DFT results

With HSE06 hybrid DFT, we obtain for the (100) surface of orthorhombic PdCu₅ in Cmmm (slab thickness = 3.7 Å) an electronic density of states near the Fermi level (within about 0.2 eV) of 0.234 states/eV per atom. With r2SCAN meta-GGA, we obtain for orthorhombic RbY(SeO₃)₂ in Pnma (evaluated at temperature T = 300 K) a cutoff frequency for 50% of the phonon heat transport in 100 nm grains of 41 cm^-1 and a cutoff frequency for 90% of the phonon heat transport in 100 nm grains of 187 cm^-1. Calculations on hexagonal YNb₂B₆ in P6/mmm with GGA-PBEsol yield a lowest Γ-point phonon frequency excluding acoustic modes (imaginary reported as negative) of 208.2 cm^-1, an ab-plane electron-phonon resistivity at room temperature of 8.625 uOhm cm, a c-axis ρ_e-ph at room temperature of 10.76 uOhm cm, a dimensionless electron–phonon coupling λ_el-ph of 0.340 and an average distance an electron travels between collisions at room temperature of 12.82 nm. With r2SCAN+SOC, we obtain for monoclinic CuAuSe₄ in P2₁/m (remark: The undoped crystal's own electrons and holes change the coefficient by 10 μV/K or more up to 10¹⁹ per cm³ at 300 K, up to 10²⁰ at 600 K and up to 10²⁰ at 900 K, and the second set's often at heavier doping and lower temperature too. Those values, of which some even have their sign reversed, hang on the gap, and on giving electrons and holes the same relaxation time. r2SCAN usually makes a gap too narrow. HSE06 gives these bands a gap of 0.52 eV) an undoped Seebeck coefficient at room temperature of -69 μV K⁻¹, an undoped Seebeck coefficient at 600 K of -46 μV K⁻¹ and an undoped Seebeck coefficient at 900 K of -42 μV K⁻¹. With r2SCAN meta-GGA, we obtain for monoclinic Sr₂ZnAsN in P2₁/m a per-axis rms displacement of Sr atoms from equilibrium at 298 K of 0.093 Å, a per-axis rms displacement of Zn atoms from equilibrium at 298 K of 0.093 Å, a per-axis rms displacement of As atoms from equilibrium at 298 K of 0.094 Å and a per-axis rms displacement of N atoms from equilibrium at 298 K of 0.095 Å. Calculations on cubic RbTaF₆ in Fm-3m with GW (G₀W₀@r2SCAN) yield a calculated bandgap energy of 11.41 eV. Calculations on triclinic C₁₈H₂₀N₂S₂ in P-1 with r2SCAN+rVV10 yield an average Bader charge of C of 0.07 e, an average Bader charge of H of 0.05 e, an average Bader charge of N of -1.25 e and an average Bader charge of S of 0.05 e. Calculations on rhombohedral Pb₃(AsO₄)Br₃ in R3m with r2SCAN+rVV10 shifted to the HSE06 gap yield a static refractive index n(0) of 2.01, a high-frequency dielectric constant of 4.05, a refractive index n (λ = 589 nm) of 2.08, a Δn (long-wavelength limit) of 0.102, a birefringence Δn at 589 nm of 0.123 and a V_d of 20. Calculations on trigonal LiYMg₂Cd₄Te₈ in P-3m1 (bands: hse06, direction: fastest, kelvin: 300, field: 100, length: 50) with ensemble Monte Carlo (on r2SCAN's valleys corrected by HSE06) yield a drift velocity of electrons in an electric field of 100 kV/cm of 0.43 10⁷ cm/s, an average energy per electron in an electric field of 100 kV/cm of 0.060 eV, a transient electron drift velocity averaged over the initial 50 nm at 100 kV/cm of 0.42 10⁷ cm/s and a longitudinal electron mobility (∥ E, Monte Carlo) of 48 cm²/Vs. With GGA-PBEsol, we obtain for BaPdIn in P-6m2 a calculated bandgap energy of 0.00 eV. Calculations on monoclinic Sn₅O₈ in P2₁/c with r2SCAN+rVV10 yield a ΔE_f of -1.79 eV/atom. Calculations on tetragonal Mg₂Ga₃ in P4/mbm with r2SCAN meta-GGA yield a N(E_F) of 0.33 per eV per atom. Calculations on tetragonal KAg₂PS₄ in I-42m with r2SCAN meta-GGA yield a maximum thickness-shear-mode (TSM) coupling coefficient k² of 0.5 %, a max. e31,f (clamped film) of 0.12 C m⁻² and a max. energy harvesting FoM of 0.18 GPa. With r2SCAN+rVV10, we obtain for Ba2SrAs2 in P21/c a ΔE_f of -1.32 eV/atom. Calculations on defect zinc-blende Si₃P₄ with r2SCAN meta-GGA yield a splitting of the top two valence bands of 0.00 eV. Calculations on hexagonal PtAg₄In in P-6m2 with GGA-PBEsol yield a ΔE_f of 0.04 eV/atom. With r2SCAN meta-GGA, we obtain for tetragonal Hf₃VRh₂ in P4/mmm a normalized volume derivative of the magnetic moment, (V/M)(dM/dV) of 1.80 and a bulk modulus B of 159 GPa. With r2SCAN meta-GGA, we obtain for tetragonal Sc₄RuIn₃ in P4/mmm a N(E_F) of 0.40 per eV per atom. Calculations on orthorhombic NO₃Br in P2₁2₁2₁ with HSE06+D3 yield a calculated direct band gap of 3.97 eV, a ρ of 2.81 g/cm^3 and an E_hull (compound itself excluded from the hull) of 41 meV atom⁻¹. Calculations on tetragonal PtCuGa₂ in I-4m2 with GGA-PBEsol yield a lowest Γ-point phonon frequency excluding acoustic modes (imaginary reported as negative) of 98.71 cm^-1. Calculations on P-site O (O_{P}) in luzonite-type InGa₃P₄ (at the chemical potential limit most favorable to the defect) with r2SCAN with HSE06 band edges yield a formation energy with the Fermi level at midgap of 2.03 eV. Calculations on Sc2Te3 in R-3 (at 600 K) with r2SCAN+rVV10 yield a 100 × F_cubic/F_harmonic at classical thermal displacements of 27, a percent 4-phonon contribution to τ⁻¹ of heat-carrying phonons of 9 and a percentage contribution of tunneling to thermal conductivity of 10. Calculations on a vacant S site (Va_{S}) in orthorhombic Sc₂SeS₂ in Immm with HSE06 hybrid DFT (remark: further charges may be stable) yield a (+/2+) CTL above the VBM of 1.69 eV, a (+/2+) CTL below the CBM of 0.44 eV, a (0/+) CTL above the VBM of 2.07 eV and a (0/+) CTL below the CBM of 0.06 eV. With r2SCAN meta-GGA, we obtain for orthorhombic Ge₂N₂O in Cmc2₁ (uniaxially strained by +1.5% along [100]) a calculated bandgap energy of 3.23 eV. Calculations on monoclinic GdPtF₇ in P2₁/c with r2SCAN meta-GGA yield a maximum spin moment within an atomic sphere of 6.84 μ_B and a min E(other magnetic orders) − min E(altermagnetic orders) of 0.0 meV per magnetic atom. Calculations on tetragonal Co₃Pt in I4/mmm with DFT-LDA yield an electronic density of states near the Fermi level (within about 0.4 eV) of 1.255 states/eV per atom, a spin polarization near the Fermi level of -37.71 %, a maximum site-projected spin moment of 1.638 μ_B, a magneto-crystalline anisotropy energy per atom (positive values indicate an easy axis) of 0.019 meV atom⁻¹, a K_u of 0.263 MJ/m³ and a m_L (most magnetic element) of 0.071 μ_B. As measured, Co3Pt (phase not stated) has a magnetic anisotropy constant of 2 MJ/m³ (chemically ordered). Calculations on tetragonal LaRh₂GeBi in P4/nmm with r2SCAN meta-GGA yield an electric field gradient V_zz at La of -0.01 ×10²¹ V/m², an electric field gradient V_zz at Ge of -6.45 ×10²¹ V/m², a Ge-site field-gradient asymmetry parameter of 0.00, a magnitude of the Ge quadrupole coupling constant of 30.6 MHz, a max. NQR freq. (Ge) of 5.10 MHz and an electric field gradient V_zz at Bi of -5.75 ×10²¹ V/m². With r2SCAN meta-GGA, we obtain for monoclinic GaP₃O₉ in P2₁/c (evaluated at temperature T = 600 K) a lattice thermal conductivity κ_L of an individual 100 nm crystallite along the b axis of 1.1 W/(m K). With r2SCAN meta-GGA, we obtain for orthorhombic ZrGeO₄ in Pmmm a reciprocal of the direction-averaged inverse hole effective mass of 2.073 m0. Calculations on RbTbS2 in R-3m (at 600 K) with r2SCAN+rVV10 yield a lattice contribution to the thermal conductivity parallel to a of 2.4 W/(m K), a phonon thermal conductivity along b of 2.4 W/(m K) and a c-axis lattice thermal conductivity of 1.4 W/(m K). Calculations on triclinic C₁₀H₁₁Cl₄CuN₃ in P-1 with HSE06 hybrid DFT yield a calculated direct band gap of 2.74 eV. With r2SCAN meta-GGA, we obtain for rhombohedral RuPd₂Pt₂ in R-3m a Ru 4d PDOS at E_F (states/eV/Ru atom) of 1.89, a Pd 4d PDOS at E_F (states/eV/Pd atom) of 1.24 and a Pt 5d PDOS at E_F (states/eV/Pt atom) of 1.24.